- L12 FePd₃: hybrid DFT (HSE06) net spin moment 1.14 μ_B/atom [experiment: saturation moment per atom 1.09 μB (Cu3Au type, 0 K, ordered state)]